Formula	Space group	Functional	Remark	Result
RuI3Cl	Cmcm	r²SCAN+rVV10	-	E_above_hull 28 meV atom⁻¹; cohesive energy E_c 2.74 eV per atom; density 5.50 g/cm3; heat of formation with spin-orbit effects included -0.269 eV per atom
C10H5FO3	P-1	r²SCAN+rVV10	-	E_above_hull 298 meV atom⁻¹; cohesive energy E_c 5.51 eV per atom; density 1.74 g/cm3
Pr3CCl5	C2/c	r²SCAN+rVV10	4f levels left out	E_above_hull 15 meV atom⁻¹; density 4.32 g/cm3